DFT results

Calculations on Y$_2$CuAg in Fm-3m, no. 225 with DFT (r2SCAN) yield a volume of the unit cell (Z = 4) of 358.1 Å³.
Calculations on Dy$_2$Fe$_{15}$Co$_2$C in C2/m, no. 12 with DFT-PBE yield a volume of the conventional unit cell of 515.2 Å³ and a number of formula units Z of 2.
With DFT-PBE, we obtain for LaHTe in P6$_3$/mmc, no. 194 a cell volume V (6 atoms) of 137.6 Å³ and a volume per atom of 22.93 Å³.
With DFT (LDA), we obtain for TaS$_2$ in R-3m, no. 166 a cell volume (hexagonal axes, Z = 3) of 166.5 Å³.
With hybrid DFT (HSE06), we obtain for Ga3Al5O12 in Imma a unit cell volume of 772.8 Å³, a number of formula units Z of 4 and a volume per atom of 9.660 Å³.
With DFT (r2SCAN), we obtain for SmRh2B2C in I4/mmm a conventional cell volume of 149.6 Å³ and a number of atoms in the cell of 12.
Calculations on Al4Sb3P in P-43m with PET-OMAD-S (machine-learned potential) yield a cell volume V of 213.5 Å³ and a number of formula units Z of 1.
Calculations on ScGaP$_2$ in R-3m, no. 166 with DFT-PBEsol yield a volume of the unit cell (hexagonal axes) of 210.1 Å³ and a number of atoms in the cell of 12.
Calculations on TaWMo2Te8 in P3m1 with rev-vdW-DF2 yield a unit cell volume (Z = 1) of 309.1 Å³ and a volume per atom of 25.76 Å³.
Calculations on LiNa$_2$F$_6$ in P321, no. 150 with DFT-PBEsol yield a unit cell volume of 102.6 Å³, a number of formula units Z of 1 and a volume per atom of 11.40 Å³.
With DFT-PBEsol, we obtain for Mg$_3$AuZn$_2$ in P4/mmm, no. 123 a conventional cell volume (Z = 1) of 103.7 Å³.
With DFT (r2SCAN), we obtain for InGaO$_3$ in Cm, no. 8 a unit cell volume of 241.9 Å³, a number of formula units Z of 4 and a volume per atom of 12.10 Å³.
With DFT (r2SCAN), we obtain for ordered ScSb$_{0.2}$As$_{0.8}$ in Immm, no. 71 a volume of the conventional unit cell (20 atoms) of 429.9 Å³.
With DFT (r2SCAN), we obtain for NaSrP in P-62m, no. 189 a volume of the conventional unit cell of 228.2 Å³ and a number of formula units Z of 3.
Calculations on GaAl$_2$As$_3$ in I-4m2, no. 119 with DFT-PBEsol yield a conventional cell volume (12 atoms) of 275.9 Å³.
Calculations on Zr$_2$GeN$_4$ in Pnma, no. 62 with DFT (r2SCAN) yield a unit cell volume of 313.3 Å³ and a number of formula units Z of 4.